Computed values

When MnHfSnO6 in P4_2nm (at 600 K) is calculated with r2SCAN+U, the phonon thermal conductivity (κ_ph) is 6.8 W/(m K), the phonon thermal conductivity of the isotopically pure crystal is 6.8 W/(m K), the κ_ph with boundary scattering for 100 nm grains is 4.8 W/(m K), the thermal diffusivity of the lattice is 2.0 mm²/s, the volumetric specific heat at constant volume is 3.37 MJ/(m³ K) and the anharmonic phonon line width in % of frequency (heat-capacity-weighted average) is 2.6.

We ran hybrid DFT (HSE06) on a nearest-neighbor Sn_Si–Sn_Si pair in alpha-quartz SiO2 and found that its association energy for neutral pair from neutral constituents (energy cost of separating the pair) is -0.19 eV.

When Tl2InAlF6 in R-3 is calculated with DFT (r2SCAN), the d_NN(Al–F) is 1.82 Å, the d_NN(In–F) is 2.67 Å and the d_NN(Tl–F) is 2.83 Å.

When C15H12N6O3Zn in P-1 is calculated with r2SCAN+rVV10, the formation energy from the elements is -0.01 eV/atom.

We ran r2SCAN with HSE06 band edges on Hf2Si/6H-SiC(000-1) (remark: this method failed its lab check) and found that its E_c − E_F at the interface is 0.81 eV and its E_F − E_v at the interface is 2.10 eV.

When Ba3In2PaO9 in P-3m1 is calculated with hybrid DFT (HSE06), the computed spin-resolved band gap (one channel) is 5.11 eV.

When Pt2Cu3Ga in Pmm2 is calculated with DFT (r2SCAN), the bare Drude plasma energy is 5.76 eV, the lowest of the three principal unscreened plasma energies is 5.16 eV, the first (lowest) plasmon energy is 14.10 eV, the −Re(ε)/Im(ε) at a wavelength of 633 nm is 0.16, the solar absorptance of an opaque sample is 37 % and the daylight transmittance of a 10 nm film is 24 %.

We ran DFT-PBEsol on BaV2PbO6 in P4/mmm and found that its total magnetic moment per atom is 0.07 μB per atom.

When LaAs3S6 in P2_1/m is calculated with r2SCAN+rVV10, the average volume per atom is 23.3 Å³ per atom.

We ran hybrid DFT (HSE06) on NaTiO(BO3) in Pnma and found that its computed E_g^dir is 3.63 eV.

We ran DFT (r2SCAN) on SrRh2As2 in P4/nmm and found that its interband part of Im ε(ω) at a photon energy of 3 eV is 6.9 and its interband part of Im ε(ω) at a photon energy of 5 eV is 7.3.

When LaPd7As2 in I4/mmm is calculated with DFT (r2SCAN), the CIELAB lightness L* is 75, the colour parameter a* is -1, the b* is -1 and the chroma C* is 1.

When Fe5Co4Si (100) in Cmmm is calculated with DFT (r2SCAN), the E_vac − E_F is 4.83 eV.

We ran r2SCAN+U on SrFeF4 in C2/c and found that its saturation magnetisation μ_0M_s is 0.54 T.

We ran r2SCAN+rVV10 on C10H17N7O2 in P-1 and found that its energy above the convex hull is 291 meV atom⁻¹, its E_coh per atom is 4.42 eV/atom and its ρ_calc is 1.42 g cm⁻³.

We ran r2SCAN+rVV10 on C30H30Er2N2O16 in P-1 and found that its DOS effective mass m_d* of the conduction band is 12 m0, its CB effective density of states at 300 K is 1e+21 per cm³, its energy separation between the two lowest conduction bands is 0.07 eV, its hole eff. mass is 15 m0, its hole density-of-states effective mass is 11 m0 and its hole effective density of states (Nv) at 300 K is 9.2e+20 per cm³.

When a Va_S center in AgInSeS in Cc is calculated with r2SCAN+rVV10 with HSE06 band edges, the (+2/0) defect level above the top of the valence band is 0.18 eV and the (+2/0) defect level below the bottom of the conduction band is 1.04 eV.

When amorphous Si13Te87 is calculated with r2SCAN with HSE06's shift (remark: a learned potential made the glass), the index of refraction at 1550 nm is 4.371.

We ran hybrid DFT (HSE06) on Rb2AgBr3Cl in Amm2 and found that its density of states N(E) averaged over approximately E_F ± 0.4 eV is 0.325 states/eV per atom.

We ran GW (G₀W₀@r2SCAN) on half-Heusler TaCoSn in F-43m and found that its computed E_g^dir is 1.88 eV, its Z factor at the valence band edge is 0.70, its computed E_gap with SO coupling is 1.16 eV and its computed smallest same-k valence-to-conduction gap with SOC is 1.62 eV.

We ran r2SCAN+rVV10 on cubic LaTe(100) grown on cubic LaSb(100) and found that its W_sep is 1.39 J/m², its shortest distance across the interface is 3.19 Å and its V_CPD is -1.11 eV.

We ran HSE06 with spin–orbit coupling on electrons in AgBiW2O8 in C2/m and found that its S (600 K, doping 1e+18 cm⁻³) is -652 μV/K, its S (600 K, doping 1e+19 cm⁻³) is -454 μV/K, its S (600 K, doping 1e+20 cm⁻³) is -258 μV/K and its S (600 K, doping 1e+21 cm⁻³) is -85 μV/K.

When Zr substituting for Hf (site 1 of 3) in Hf5RuZn4 in P4/mmm (1 in 20) is calculated with DFT (r2SCAN), the substitutional energy is -0.19 eV.

When Y3NiAlSe7 in P63 (double counting: fixed, bands: r2scan, kelvin: 600) is calculated with r2SCAN+DMFT at 600 K with a fixed double counting, paramagnetic, the largest screened local moment along one axis from paramagnetic DMFT is 1.19 Bohr magnetons and the max. local √⟨m_z²⟩ (DMFT) is 1.36 Bohr magnetons.